DFT results

At the r²SCAN level, hexagonal BaNi2In [P63/mmc, #194] shows a resistivity × MFP, worst axis of 49.7 ×10⁻¹⁶ Ω m².

At the r²SCAN+rVV10 level, monoclinic GeMoTe6 [C2/m, #12] shows a resistivity × MFP, worst axis of 110 ×10⁻¹⁶ Ω m² and a transport spin polarization of -8 %.

According to r²SCAN, orthorhombic YHf4N6 [Cmcm, #63] has a resistivity × MFP, worst axis of 98.9 ×10⁻¹⁶ Ω m².

According to r²SCAN, monoclinic V2Ir3Pt3 [Pm, #6] has a resistivity × MFP, worst axis of 14.4 ×10⁻¹⁶ Ω m² and a transport spin polarization of 9 %.

At the r²SCAN level, Pd5Cu3 [Fmmm] shows a resistivity × MFP, worst axis of 13.8 ×10⁻¹⁶ Ω m².

At the r²SCAN level, LaRh3Bi2 [P21/m] shows a resistivity × MFP, worst axis of 38.9 ×10⁻¹⁶ Ω m².

At the r²SCAN level, Nb6MoCr [I4/mmm] shows a resistivity × MFP, worst axis of 10.3 ×10⁻¹⁶ Ω m² and a transport spin polarization of 6 %.

According to r²SCAN+rVV10, rhombohedral Ca2RuGa [R3m, #160] has a resistivity × MFP, worst axis of 25.3 ×10⁻¹⁶ Ω m² and a transport spin polarization of -6 %.